Calculated properties

[MACE-MPA-0 (machine-learned potential)] GaBPSb (I212121) (remark: without LO-TO splitting): highest-frequency Γ mode without LO–TO splitting = 443 cm⁻¹
[DFT (PBEsol)] Li3UO4 (I4/mmm, #139), +3% uniaxial strain along [100] (remark: without LO-TO splitting): highest-frequency Γ mode without LO–TO splitting = 607 cm⁻¹
[r2SCAN+SOC] Ag2CdGeS4 (Pna21): intrinsic thermopower at 900 K with a scattering rate proportional to the density of states = -692 μV/K
[r2SCAN+D3(BJ)] zirconium diselenide (ZrSe2) (R3m, #160), on the lattice of MoSe2: lowest zone-center optical phonon frequency (negative if imaginary) = 75.84 cm⁻¹
[r2SCAN meta-GGA] MgPtBi (F-43m, #216) (remark: metallic, and in good metals electrons carry most of the heat): B/G = 2.80, longitudinal sound velocity = 3.59 km s⁻¹, shear-wave speed cs = 1.77 km s⁻¹, mean acoustic wave velocity = 1.99 km s⁻¹, Debye characteristic temperature = 209 K, minimum lattice contribution to the thermal conductivity = 0.50 W m⁻¹ K⁻¹
[r2SCAN+rVV10] Mn2Sc2Se5 (C2/m, #12): E_form = -1.47 eV/atom
[r2SCAN meta-GGA] K3BI6 (C2/m) (remark: with spin-orbit coupling): decomposition energy ΔEd (compound minus competing phases) = 53 meV atom⁻¹
[r2SCAN+rVV10] Ca4Al2Si2O11 (C2/c): rigidity modulus = 96 GPa, Young's modulus E = 239 GPa
[r2SCAN meta-GGA] V11Rh (Immm): ωp = 5.46 eV, root-mean-square Fermi velocity = 3.68 ×10⁵ m/s, bulk resistivity × electron mean free path = 6.56 ×10⁻¹⁶ Ω m², ħω_p,min = 4.75 eV, maximum plasma frequency = 6.26 eV, ρλ product along the best axis = 5.25 ×10⁻¹⁶ Ω m²
[r2SCAN meta-GGA] (010)-oriented Co3NiSi4 surface (Pm, #6): vacuum work function = 4.60 eV
[r2SCAN meta-GGA] MoNi2Pt5 (Pbam, #55): mean Mo Bader volume = 12.1 Å^3, mean Ni Bader volume = 10.2 Å^3, mean Pt Bader volume = 16.2 Å^3
[r2SCAN meta-GGA] CeRuSi (P4/nmm, #129): number of 3p electrons per silicon atom in filled states = 2.7, EF-referenced center of mass of the occupied Si 3p partial DOS = -3.12 eV
[DFT (PBEsol)] Mo3CuAl2 (Amm2): lowest zone-center optical phonon frequency (negative if imaginary) = 96.65 cm⁻¹
[r2SCAN+rVV10 with HSE06 band edges] ordered AgInTe0.5Se1.5 (C2, #5), N_Se center, site 2b at 0 0.76 0.5, in the growth that favours it most: formation energy in the 0 charge state with the Fermi level at the valence band maximum = 3.65 eV, formation energy in the -1 charge state with the Fermi level at the valence band maximum = 3.70 eV
[r2SCAN meta-GGA] Sc4MgIr3 (R-3m, #166): C_abs/V of a small sphere in water (400–700 nm) = 18 μm²/μm³, C_abs/V of a small sphere in water (700–1350 nm) = 3.4 μm²/μm³
[r2SCAN+rVV10] BiNi2Te3 (P-3m1, #164): electric field gradient Vzz at Bi = 25.8 ×10²¹ V/m², EFG asymmetry parameter η at the Bi site = 0.00, unsigned quadrupole coupling constant (QCC) of Bi = 263 MHz, highest nuclear quadrupole resonance frequency of bismuth = 43.9 MHz, electric field gradient Vzz at Te = -5.66 ×10²¹ V/m², EFG asymmetry parameter η at the Te site = 0.81
[HSE06 hybrid DFT] Zn2SnO4 (Cmmm), Ni on Sn's site (remark: further charges may be stable): (0/−) CTL above the VBM = 0.68 eV, (0/−) CTL below the CBM = 1.80 eV, (−/2−) CTL above the VBM = 1.74 eV, (−/2−) CTL below the CBM = 0.74 eV
[LAK] MnCuPt8 (P4/m) (remark: not the ground state): total magnetic moment per atom = 0.75 μ_B/atom
[r2SCAN+SOC] CaMnCuC (P4/nmm, #129): anisotropy constant K = 1.13 MJ/m³, magnetocrystalline anisotropy (MCA) = 0.42 meV per magnetic atom, anisotropy field Ba = 7.1 T, hardness parameter κ = 2.99, theoretical limit of the magnetic energy product (BH)_max = 32 kJ/m³, net spin magnetization = 0.40 T
[r2SCAN meta-GGA] Hf3Ir2Ga3 (P-62m, #189): hyperbolic bandwidth = 0.00 eV, average interband contribution to Im(ε) in the 800–2500 nm range = 52
[r2SCAN+rVV10] lanthanum(III) selenide (La2Se3) (Pnma, #62), at 300 K: 100 × F_cubic/F_harmonic at classical thermal displacements = 17, percentage contribution of four-phonon processes to the scattering of heat-carrying phonons = 7, percentage contribution of tunneling to thermal conductivity = 8
[r2SCAN+rVV10] amorphous Al–La–Hf–O (14.3 at.% Al, 12.1 at.% La, 11.3 at.% Hf and 62.3 at.% O) (remark: a learned potential made the glass; this method failed its lab check; its conductivities tend to be low): AF thermal conductivity at 100 K = 0.374 W m⁻¹ K⁻¹, AF thermal conductivity at 150 K = 0.521 W m⁻¹ K⁻¹, AF thermal conductivity at 200 K = 0.632 W m⁻¹ K⁻¹, AF thermal conductivity at 250 K = 0.712 W m⁻¹ K⁻¹, AF thermal conductivity at 400 K = 0.841 W m⁻¹ K⁻¹, AF thermal conductivity at 500 K = 0.882 W m⁻¹ K⁻¹
[r2SCAN meta-GGA] Ti2Ni2SnSb (I-42d): perceptual lightness L* = 76, CIE a* = 1, yellowness (b*) = 0.00, C* (CIELAB color) = 1
[r2SCAN+U+rVV10] titanium oxybromide (TiOBr) (Pmmn, #59): elastic constant C11 = 106 GPa, elastic constant C12 = 33.2 GPa, elastic constant C13 = 17.4 GPa, elastic constant C22 = 208 GPa, elastic constant C23 = 15.4 GPa, elastic constant C33 = 34.9 GPa
[r2SCAN meta-GGA] LaCoN3 (P-1, #2): mean La Bader volume = 20.5 Å^3, mean Co Bader volume = 14.4 Å^3, mean N Bader volume = 14.1 Å^3
[r2SCAN meta-GGA] AgCuCdGeSeS3 (P1, #1): mean interatomic distance between sulfur and its 4 nearest neighbouring atoms = 2.409 Å
[r2SCAN meta-GGA] iridium(III) sulfide (Ir2S3) (R-3c, #167): electron polaron coupling constant α = 0.056, binding energy of the electron polaron = 2.6 meV, electron polaron mass = 1.2 m_0, averaged LO-phonon energy ELO = 46 meV
[r2SCAN meta-GGA] Ti6CoTe2 (P-62m, #189): number of 3d electrons per titanium atom in filled states = 3.1, EF-referenced center of mass of the occupied Ti 3d partial DOS = -1.58 eV, number of 3d electrons per cobalt atom in filled states = 7.8, EF-referenced center of mass of the occupied Co 3d partial DOS = -2.18 eV, number of 5s electrons per tellurium atom in filled states = 1.6, EF-referenced center of mass of the occupied Te 5s partial DOS = -13.37 eV
[HSE06 hybrid DFT] SiP2O7 (P63/m), Si vacancy: (2+/+) CTL above the VBM = 0.45 eV, (2+/+) CTL below the CBM = 7.74 eV, (+/0) CTL above the VBM = 1.41 eV, (+/0) CTL below the CBM = 6.77 eV, (0/−) CTL above the VBM = 2.65 eV, (0/−) CTL below the CBM = 5.54 eV
[PBE0] monoclinic hafnium oxide (P21/c, #14), nearest-neighbor F_i–Nb_Hf pair (remark: Nb_Hf–F_i can rearrange into a lower defect): (+/0) CTL above the VBM = 1.40 eV, (0/−) CTL above the VBM = 4.33 eV, (−/2−) CTL above the VBM = 5.05 eV
[r2SCAN meta-GGA] Fe2CuAl (I4/mmm): imaginary part of the interband dielectric function at 0.5 eV = 37, imaginary part of the interband dielectric function at 0.75 eV = 29, imaginary part of the interband dielectric function at 1 eV = 27, imaginary part of the interband dielectric function at 1.25 eV = 24, imaginary part of the interband dielectric function at 1.5 eV = 20, imaginary part of the interband dielectric function at 2 eV = 15
[HSE06+SOC] Bi2GeS4 (R-3m, #166): intrinsic Seebeck coefficient at 600 K = -62 μV/K